Calculated properties

We ran r²SCAN on URuGa (No. 189) and found that its average interband ε₂ between 800 and 2500 nm is 49. We ran r²SCAN on Sr3Rh6Bi5 (Pmmn) and found that its NN Rh–Bi separation is 2.68 Å, its shortest Rh–Rh distance is 2.72 Å, its NN Sr–Rh separation is 3.27 Å and its NN Sr–Bi separation is 3.37 Å. When N on O's site in K3VO3S (P21/m) (site 2e at 0.69 0.25 0.52, in the growth that favours it most) is calculated with r2SCAN with HSE06 band edges (remark: further charges may be stable), the defect formation energy at mid-gap is 2.16 eV. When CaMgPd₆ (No. 123) is calculated with r²SCAN, the cell volume per atom is 16.1 Å³ per atom. We ran optB86b-vdW on CuCd₂GaO₄ (No. 121) and found that its magnetization M is 0.02 μB per atom. When Fe2Ni3Al (Cmmm) is calculated with r²SCAN, the saturation magnetization is 1.26 T and the spin polarization P at the Fermi energy is -39 %. We ran PBEsol on La2CuZnAl6 (P4mm) and found that its intrinsic resistivity at 300 K is 17.4 uOhm cm. We ran r2SCAN+rVV10 on the (010) surface of CuHgSCl (Pmma) (ending in CuCl over HgS, from the bulk band edges) and found that its surface electron affinity (EA) is 4.72 eV. When P6₃mc InN(101̄0) on top of Pm3̄m SrTiO₃(100) is calculated with r2SCAN+rVV10, the work of separation is 1.48 J/m2, the minimum distance across the interface d_min is 1.95 Å and the interfacial dipole energy is -0.670 eV. When Ru₂CuAl₆ (No. 12) (uniaxial [100] strain of -1.2%) is calculated with PBEsol, the cell volume per atom is 13.8 Å³ per atom. We ran r2SCAN+rVV10 on CsRbSe3 (Cmc21) and found that its C44 is 8.7 GPa, its C55 is 11.1 GPa and its C66 is 11.1 GPa. We ran r2SCAN+rVV10 with HSE06 band edges on C2/m Ni3Sn4(001) on Fm-3m MgO(100), fit 2 (remark: this method failed a lab check: a barrier's change between two metals on one substrate) and found that its φBn is 3.70 eV and its φBp is 2.99 eV. We ran PBEsol on ordered HfTe₀.₅Se₀.₅ (No. 26) and found that its density of states within about 0.4 eV of the Fermi energy is 0.352 states/eV per atom. When RbSn₃Cl₇ (No. 12) is calculated with r2SCAN+rVV10, the ΔE(VB1–VB2) is 0.04 eV. When Ti2Ni3Rh3 (Pmmm) is calculated with r2SCAN + SOC, the orbital magnetic moment of titanium with spins along the a axis is -0.004 μB. When Mg₂Ni₂Ga₃ (No. 12) is calculated with r²SCAN, the C44 is 82.6 GPa, the C55 is 50.5 GPa, the C66 is 42.9 GPa, the C15 is -3.1 GPa, the C25 is -0.8 GPa and the C35 is 35.0 GPa. We ran r2SCAN shifted to the HSE06 gap + SOC on AcBiOSe₂ (No. 129) and found that its refractive index n (λ → ∞) is 4.40, its ε∞ is 19.3, its n at 589 nm is 2.87, its optical birefringence (λ → ∞) is 1.893, its Δn(589 nm) is 0.048 and its direct absorption onset at α = 1 μm⁻¹ is 0.52 eV. When RbCdPdBr₆ (No. 5) is calculated with r2SCAN+rVV10, the energy above hull (E_hull) is 88 meV per atom, the cohesive energy (E_coh) is 2.63 eV atom⁻¹ and the ρ is 4.26 g/cm³. We ran HSE06 + SOC on positive charge carriers (holes) in YNbO₄ (No. 13) and found that its S (600 K, doping 1e+18 cm⁻³) is 706 μV K⁻¹, its S (600 K, doping 1e+19 cm⁻³) is 508 μV K⁻¹, its S (600 K, doping 1e+20 cm⁻³) is 315 μV K⁻¹ and its S (600 K, doping 1e+21 cm⁻³) is 159 μV K⁻¹. When ScTi₂B₄C (No. 166) is calculated with r²SCAN, the ρ is 4.29 g/cm³, the E_hull (compound itself excluded from the hull) is 1 meV per atom, the cohesive energy (E_coh) is 6.72 eV atom⁻¹ and the total density of states (TDOS) at EF is 0.21 per eV per atom. We ran r²SCAN on KIn(SeO₃)₂ (No. 62) and found that its effective hole mass parallel to a is 1.6 m_0, its c-axis hole effective mass is 7.2 m_0 and its hole mass along the b-axis is 13 m_0. We ran r2SCAN + SOC on Ni₁₅CuSn₄ (No. 123) and found that its m_orb(Cu) for M ∥ c is 0.004 μB and its orbital magnetic moment of copper with spins along the a axis is 0.003 μB. When Sr₂Pd₆BP (No. 166) is calculated with r²SCAN, the formation energy from the elements is -0.68 eV atom⁻¹. We ran r²SCAN on PrNiGe₃ (No. 65) and found that its DOS at EF is 0.27 per eV per atom.